Calculated properties

* NaZnPO4 in P21/c: r²SCAN EFG tensor eigenvalue Vzz for Na -1.03 ×10²¹ V/m², EFG asymmetry parameter η at the Na site 0.68, magnitude of the Na quadrupole coupling constant 2.59 MHz, Na NQR frequency ν_NQR (highest line) 1.39 MHz, EFG tensor eigenvalue Vzz for Zn 1.42 ×10²¹ V/m², EFG asymmetry parameter η at the Zn site 0.95
* W0.75Mo0.25Te2/PtSTe heterobilayer: r²SCAN+rVV10 with HSE06 band edges (remark: this method failed a lab check: barrier for holes) VBO (bottom layer relative to the top layer) -0.085 eV
* RhPtAl2 in P4/mmm: r²SCAN optical dielectric constant (real part, 633 nm) -4.8, dielectric loss factor ε″ at 633 nm wavelength 9.3
* La2Pd2Ag3 in C2/m: r²SCAN bulk modulus 82 GPa
* SnBrCl in Pnma: r²SCAN+rVV10 max. phonon frequency 248 1/cm, highest zone-center longitudinal optical phonon frequency 248 1/cm, ⟨ωph⟩ 107 1/cm, TD derived from the average phonon frequency 205 K, maximum phonon gap width Δω_max 9 1/cm, zero-point vibrational energy 19.9 meV atom⁻¹
* hexagonal WC in P-6m2, +2.4% uniaxial strain along [0001], other dimensions held: r²SCAN lowest ω_opt(Γ) (< 0 if imaginary) 508.3 1/cm
* CoCuW2P4 in P-3m1: SevenNet-0 (machine-learned potential) lowest ω_opt(Γ) (< 0 if imaginary) 48.79 1/cm
* Sc8RuCu2 in C2/m: r²SCAN free-carrier plasma frequency 1.24 eV, root-mean-square Fermi velocity 1.77 ×10⁵ m/s, resistivity–mean free path product (ρλ) 62.9 ×10⁻¹⁶ Ω m², min. plasma freq. 1.03 eV, maximum plasma energy ħω_p 1.38 eV, ρλ product along the best axis 47.9 ×10⁻¹⁶ Ω m²
* Li60Ta11NbO60 in C2/m: r²SCAN crystallographic density Dx 4.49 g/cm^3, energy above the lowest-energy combination of other phases 4 meV atom⁻¹, E_coh 5.22 eV/atom
* Ru2GeAs in Pmc21: r²SCAN shear modulus of elasticity 100 GPa, E-modulus 257 GPa, lateral contraction ratio ν 0.29, crystallographic density Dx 9.79 g/cm^3, incompressibility K 198 GPa, universal elastic anisotropy index 0.15
* Pd6PtBi in P4/mmm: r²SCAN elastic stiffness constant C11 250 GPa, elastic stiffness constant C12 115 GPa, elastic stiffness constant C13 154 GPa, elastic stiffness constant C33 202 GPa, elastic stiffness constant C44 53.5 GPa, elastic stiffness constant C66 12.6 GPa
* Ba2YFe3O8 in P4/mmm, neutral iron-site vacancy, Fe-rich environment, lattice site 2h, frac. coords 0.5 0.5 0.16: r²SCAN+U E_f 4.21 eV
* KPtS2O9 in P-1: r²SCAN number of 3p electrons per potassium atom in filled states 6.0, occupied K 3p band centre relative to EF -11.32 eV, number of 5d electrons per platinum atom in filled states 8.0, occupied Pt 5d band centre relative to EF -3.60 eV, number of 3p electrons per sulfur atom in filled states 1.3, occupied S 3p band centre relative to EF -6.73 eV
* Mg2Rh5GeB2 in P4/mbm: r²SCAN E_f -0.68 eV/atom
* SrMg8Ag4 in I4/mmm: r²SCAN bulk modulus 50 GPa
* MoPt2-type WPt2, at 4 GPa: r²SCAN (remark: without LO-TO splitting) maximum zone-center phonon frequency (no LO-TO splitting) 193 1/cm